Computed values

PET-MAD-S 1.6 (machine-learned potential) predicts that boron arsenide in P63/mmc has a cell volume of 48.51 Å³ and a number of atoms in the cell of 4.

PBE gives TiMo in Cmmm a cell volume of 63.83 Å³, a number of atoms in the cell of 4 and a volume per atom of 15.96 Å³.

PBEsol predicts that Mg4SnGeO8 in F-43m has a cell volume of 600.7 Å³ and a number of atoms in the cell of 56.

PBEsol predicts that Lu3S2 in R-3m has a cell volume (hexagonal axes) of 317.7 Å³ and a number of atoms in the cell of 15.

r2SCAN gives half-Heusler HfPdSn a cell volume of 252.8 Å³ and a number of formula units Z of 4.

PBEsol predicts that Cu in Fm-3m has a cell volume (4 atoms) of 45.24 Å³.

HSE06 predicts that ordered ScSe0.5Te0.5 in R-3m has a cell volume (hexagonal axes, 12 atoms) of 270.7 Å³.

rigid-ion Morse (force field) predicts that Ni4ZnO5 in Immm has a cell volume of 183.3 Å³ and a number of atoms in the cell of 20.